DFT results

[r²SCAN+rVV10 shifted to the HSE06 gap] BaNa2S4Sn (I-42m): E_onset (direct absorption, α = 1/μm) = 3.72 eV, calculated absorption threshold measured from the band-gap energy = 0.07 eV, E_onset (direct absorption, α = 10/μm) = 4.12 eV, α_dir(589 nm) = 0.00 per μm, ideal solar conversion efficiency of a 0.5 micron thick PV cell without phonon-assisted absorption = 0.5 %
[r2SCAN meta-GGA] Hf2InMn2 (Cmmm): average QTAIM atomic volume of Hf = 17.4 Å^3, average QTAIM atomic volume of Mn = 17.3 Å^3, average QTAIM atomic volume of In = 25.4 Å^3
[r2SCAN meta-GGA] La2Pd4Sb3Ti (P-4m2): density of states at the Fermi level with spin-orbit coupling = 0.42 per eV per atom
[SevenNet-0 (machine-learned potential)] Cu3IrTa4 (Pmmm) (remark: without LO-TO splitting): maximum zone-center phonon frequency (no LO-TO splitting) = 229 cm-1
[r2SCAN meta-GGA] Ga6Hf10N (P-31m): electric field gradient (EFG) Vzz at gallium nuclei = 6.08 ×10²¹ V/m², gallium electric field gradient (EFG) asymmetry parameter = 0.06, abs(CQ) for Ga = 25.1 MHz, highest pure quadrupole resonance frequency of gallium = 12.6 MHz, electric field gradient (EFG) Vzz at nitrogen nuclei = 0.20 ×10²¹ V/m², nitrogen electric field gradient (EFG) asymmetry parameter = 0.00
[r2SCAN meta-GGA] PdPtSr2 (Fm-3m): unscreened Drude plasma energy = 2.05 eV, lowest plasmon frequency = 10.15 eV, plasmonic quality factor −ε1/ε2 at 633 nm = 0.48, solar energy absorption of an opaque layer = 42 %, T_lum (film thickness 10 nm) = 32 %, ⟨ε2^inter⟩ (800–2500 nm) = 35
[r2SCAN meta-GGA] N5WY3 (P21/m): ρ = 6.41 g/cm^3, decomposition energy ΔEd (compound minus competing phases) = 7 meV/atom, crystal binding energy relative to isolated atoms = 6.46 eV per atom
[r2SCAN meta-GGA] GeIr4TiZn2 (P4/mmm): titanium 3d density of states at the Fermi energy per eV per titanium atom = 0.23, iridium 5d density of states at the Fermi energy per eV per iridium atom = 0.35, zinc 3d density of states at the Fermi energy per eV per zinc atom = 0.004, germanium 4s density of states at the Fermi energy per eV per germanium atom = 0.083, germanium 4p density of states at the Fermi energy per eV per germanium atom = 0.083
[r2SCAN meta-GGA] InO (I4/mmm), at 600 K: median phonon MFP for thermal transport = 48 nm, median velocity of the phonons responsible for heat conduction = 2.7 km s⁻¹, median relaxation time of heat-carrying phonons = 17 ps
[r²SCAN+rVV10] P4/mbm Nb3Si2(111) on R-3m Sb2Te2Se(0001): shortest interatomic distance across the interface = 2.64 angstrom, interface dipole Δ = -0.240 eV
[HSE06 with spin-orbit coupling] Pb2BiAuS4 (Cm): bandgap calculated using HSE06 with SOC = 0.87 eV, valence-band-edge spin splitting calculated with HSE06 = 29 meV, HSE06 spin splitting at the conduction band minimum = 6 meV, linear spin-splitting coefficient at the conduction band minimum (HSE06) = 0.31 eV Å, relative weight of the Rashba component in the HSE06 conduction-band-edge spin texture = 28 %, single-axis share of the spin texture at the conduction band minimum in HSE06 = 63 %
[HSE06 hybrid DFT] amorphous Al3O3N, interstitial Al, mean over sites (remark: this method missed its lab check in oxides; a learned potential made the glass; only 1 of 6 sites gave a value): E_vert(+3→+2) referenced to the valence band maximum = 3.31 eV, Ec − E_vert(+3→+2) = 0.65 eV
[r²SCAN+rVV10] GeSbSe (Pnna): electric field gradient (EFG) Vzz at antimony nuclei = -19.4 ×10²¹ V/m², antimony electric field gradient (EFG) asymmetry parameter = 0.24, abs(CQ) for Sb = 255 MHz, highest pure quadrupole resonance frequency of antimony = 75.7 MHz, electric field gradient (EFG) Vzz at selenium nuclei = -36.9 ×10²¹ V/m², selenium electric field gradient (EFG) asymmetry parameter = 0.37
[DD-RSH-CAM] NaBa2O6I (Fm-3m): calculated band gap Eg = 6.7 eV
[r2SCAN meta-GGA] F6PdZr (R-3): E(VB) − E(VB−1) in the spin channel of the valence-band maximum = 0.00 eV
[r2SCAN meta-GGA] F11Os2Sr (I4/mcm): E_hull = 0.0 meV/atom, crystal binding energy relative to isolated atoms = 4.41 eV per atom, ρ = 5.16 g/cm^3, ΔEf with SOC = -2.444 eV per atom
[PBEsol+SOC] Al3Pt2 (P-3m1): plasma energy ħω_p = 5.2 eV, Fermi-surface rms of the electron group velocity = 0.96 ×10⁶ m/s, ħω_ln = 20 meV, α²F(ω)/ω-weighted RMS phonon energy = 27 meV, product λ⟨ω²⟩ of electron-phonon coupling strength and mean-square phonon energy = 130 meV², phonon energy ħω where cumulative λ(ω) reaches λ/2 = 18 meV
[r²SCAN+rVV10] C10H8I3N2Sb (P-1): calculated min. direct gap (incl. SOC) = 1.65 eV
[r2SCAN meta-GGA] IrRhZr4 (I422): plasma frequency = 3.30 eV, square root of the mean-square Fermi velocity = 2.70 ×10⁵ m/s, electrical resistivity times electron MFP = 13.7 ×10⁻¹⁶ Ω m², minimum plasma frequency = 3.18 eV, Drude plasma energy (maximum over directions) = 3.52 eV, product of resistivity and electron mean free path along the most favourable axis = 13.1 ×10⁻¹⁶ Ω m²
[r2SCAN meta-GGA] BiSc5Zn2 (I4/mcm): mean Bader effective charge QB of Sc = 1.30 e, mean Bader effective charge QB of Zn = -2.05 e, mean Bader effective charge QB of Bi = -2.10 e
[r²SCAN shifted to the HSE06 gap+SOC] Br9O4Pb8Tl (P4/n): long-wavelength index of refraction = 2.29, electronic dielectric constant = 5.25, refractive index n (λ = 589 nm) = 2.43, birefringence in the long-wavelength limit = 0.034, birefringence at 589 nm = 0.045, reciprocal dispersive power = 12
[r²SCAN+rVV10] At6Cs2Th (Fm-3m): heat of formation = -1.4 eV per atom
[r2SCAN meta-GGA] Ba2In2Mg (C2/m): shear modulus G = 14.1 GPa, elastic modulus = 35.7 GPa, ν = 0.27, ρ = 4.80 g/cm^3, incompressibility K = 25.4 GPa, universal elastic anisotropy index = 0.58
[r2SCAN meta-GGA] Al8Fe4Y(1 0 1) surface (I4/mmm), top layer YFe2Al2, then Al and, on the other side, top layer Al, then Al and Fe2Al2: average surface energy = 1.85 J m-2, average of the principal surface stresses (mean of both faces, tension positive) = 0.6 N/m